{"compound": "Bi2TiO5", "space_group": "Cmc21", "system": "(110) surface, ending in Bi over O, from the bulk band edges", "method": "r2SCAN", "valence band maximum below the vacuum level [eV]": 5.5}
{"compound": "RbLi6(BO3)2F(010) slab", "space_group": "Pnma", "system": "terminated by RbF over Li, from the bulk band edges", "method": "r2SCAN", "valence band maximum below the vacuum level [eV]": 4.9}